TaOsIr [Pnma]; r²SCAN; magnetization M 0.00 μ_B/atom
Ta₅VC₆ [C2/m]; r²SCAN; magnetization M 0.00 μ_B/atom
Mn₃Fe₂O₈ [C2/m]; r2SCAN+U; magnetization M 0.08 μ_B/atom
AgMn₂GaTe₄ [I4̄2m]; GGA-PBEsol (remark: not the ground state); magnetization M 1.22 μ_B/atom
Ag₃CrF₇ [Cm]; r2SCAN+U; magnetization M 0.18 μ_B/atom
Li₂Cd₃Cl₈ [C2/m]; r²SCAN; magnetization M 0.00 μ_B/atom
Ru₂InSb₅ [P4/mmm]; r2SCAN+rVV10 (remark: the magnetic order is undecided); magnetization M 0.00 μ_B/atom
YCrTeO6 [P-31c]; r2SCAN+U; magnetization M 0.00 μ_B/atom